Task: estimate the DFT (r2SCAN) result for CaSnF6 in Fm-3m.
Answer: formation energy -3.32 eV/atom

Task: estimate the DFT (r2SCAN) result for BiSn2Au4Sb in I4/mmm.
Answer: formation energy -0.04 eV/atom

Task: estimate the DFT (r2SCAN) result for AlTi2B6 in P6/mmm.
Answer: formation energy -0.73 eV/atom

Task: estimate the DFT (r2SCAN) result for Pd3MnLa2P4 in P-4m2.
Answer: formation energy -1.05 eV/atom

Task: estimate the DFT (r2SCAN) result for Li8N2Se in I4_1md.
Answer: formation energy -0.72 eV/atom

Task: estimate the DFT (LDA) result for Al2S3 (dialuminum trisulfide) in Cc.
Answer: formation energy -1.20 eV/atom
As measured, Al2S3 (P61) has a formation enthalpy of -724 kJ/mol (single crystal, 298 K).

Task: estimate the vdW-DF2 result for BeAlSiO4(OH) in P21/c.
Answer: formation energy -2.79 eV/atom
In the lab, it shows a formation enthalpy of -2533 kJ/mol (euclase, 298 K).

Q: What does DFT (r2SCAN) give for BaCuPuO5 in C2/c?
A: The formation energy is -2.31 eV/atom.

Task: estimate the WC result for SrLiAs in Pnma.
Answer: formation energy -1.05 eV/atom

Q: What does r2SCAN+rVV10 give for hcp Sc in P63/mmc?
A: The formation energy is 0.00 eV/atom.

Task: estimate the DFT (r2SCAN) result for Sn2In2Ba2P in C2/m.
Answer: formation energy -0.64 eV/atom

Task: estimate the r2SCAN+rVV10 result for Sb3Te7 in C2.
Answer: formation energy -0.08 eV/atom

Q: What does DFT (LDA) give for Al2CoRh in Fm-3m?
A: The formation energy is -0.87 eV/atom.

Task: estimate the r2SCAN+rVV10 result for U3Rb2Po6 in C2/m.
Answer: formation energy -0.88 eV/atom

Q: What does optPBE-vdW give for AlMoW2 in Ama2?
A: The formation energy is -0.12 eV/atom.

Q: What does DFT-PBEsol give for In5AlSb6 in P3m1?
A: The formation energy is -0.06 eV/atom.

Q: What does DFT (r2SCAN) give for NiPt3Mn4 in P4/mmm?
A: The formation energy is -0.58 eV/atom.

Q: What does DFT (r2SCAN) give for BaLi2Si in Pmmn?
A: The formation energy is -0.34 eV/atom.

Q: What does DFT (r2SCAN) give for Hf6C in P-31m?
A: The formation energy is -0.28 eV/atom.

Q: What does r2SCAN+U give for Ni2ZnTeO6 in Pnnm?
A: The formation energy is -1.30 eV/atom.

Task: estimate the r2SCAN+rVV10 result for C10H12BrNO4 in P-1.
Answer: formation energy -0.20 eV/atom

Q: What does hybrid DFT (HSE06) give for Mg2GeO4 (magnesium orthogermanate) in C2/m (remark: doubtful: it includes the strain energy of another functional's geometry)?
A: The formation energy is -2.30 eV/atom.

Q: What does DFT (r2SCAN) give for Mg8Au2Ge in Immm?
A: The formation energy is -0.33 eV/atom.

Q: What does DFT-PBEsol give for nadorite (PbSbO2Cl)?
A: The formation energy is -1.35 eV/atom.

Q: What does r2SCAN+rVV10 give for Sn3Ag4Te8 in R-3m?
A: The formation energy is -0.10 eV/atom.

Q: What does r2SCAN+rVV10 give for SnCr2Se5 in Pca2_1?
A: The formation energy is -0.67 eV/atom.

Q: What does r2SCAN+U give for MnFrF4 in P4/n?
A: The formation energy is -2.95 eV/atom.

Q: What does DFT (r2SCAN) give for NiPt3Ge4 in Pm?
A: The formation energy is -0.42 eV/atom.

Task: estimate the MS-PBEl result for NpBi in Fm-3m.
Answer: formation energy 0.35 eV/atom

Q: What does r2SCAN+U give for Ca3YMn3O15B4 in Pm?
A: The formation energy is -2.88 eV/atom.

Q: What does hybrid DFT (HSE06) give for AlScCO in P6_3mc?
A: The formation energy is -1.85 eV/atom.

Task: estimate the r2SCAN+D3(BJ)-ATM result for Sc2Se3 (scandium sesquiselenide) in Pnma.
Answer: formation energy -1.86 eV/atom